We ran r2SCAN on Nb3S4 in P63/m and found that its density of states at the Fermi energy is 0.48 per eV per atom.

When Li2O2 in P-6m2 is calculated with r2SCAN, the high-frequency dielectric constant is 2.75, the lowest optic-mode frequency ω_opt,min is 253 cm⁻¹, the highest Γ-point phonon frequency including LO–TO splitting is 828 cm⁻¹ and the polar coupling factor 1/ε(∞) − 1/ε(0) is 0.258.

When Cd2Mg3ZnS6 in P1 is calculated with HSE06, the lowest ω_opt(Γ) (< 0 if imaginary) is 57.81 cm⁻¹.

When Cu3Sn4 in R-3m is calculated with r2SCAN, the net magnetization is 0.00 μB per atom.

We ran r2SCAN on Ca2RhSi3 in Fmmm and found that its mean Bader charge on calcium atoms is 1.42 e, its mean Bader charge on rhodium atoms is -1.49 e and its mean Bader charge on silicon atoms is -0.45 e.

We ran r2SCAN on Cr2RhIr in Pmm2 (remark: metallic, and in good metals electrons carry most of the heat) and found that its B/G is 1.74, its longitudinal wave velocity is 5.40 km s⁻¹, its transverse sound velocity is 3.08 km s⁻¹, its Debye sound velocity v_D is 3.42 km s⁻¹, its Θ_D is 428 K and its theoretical minimum κ_L is 1.1 W/(m·K).

When Ho(10-10) on Cu3Sn(100) is calculated with r2SCAN+rVV10, the separation work is 2.69 J/m2, the shortest nearest-neighbor distance across the interface is 2.68 Å and the contact potential is -1.23 eV.

We ran r2SCAN+SOC on holes in Cd4BeSe5 in I-4 and found that its largest ratio of power factor to scattering time at room temperature is 7.2 ×10¹⁰ W/(m K² s), its largest ratio of power factor to scattering time at 600 K is 22 ×10¹⁰ W/(m K² s) and its largest ratio of power factor to scattering time at 900 K is 38 ×10¹⁰ W/(m K² s).